{"compound": "intermetallic ScHf₂Ti₃", "space_group": "P6̄2m", "method": "r²SCAN", "energy above hull [meV/atom]": 84, "cohesive energy [eV/atom]": 5.06, "states at Fermi level [per eV per atom]": 0.69, "unenhanced Sommerfeld coefficient [mJ/(mol K²)]": 9.72, "density [g/cm³]": 7.52, "formation energy with spin-orbit coupling [eV/atom]": 0.065}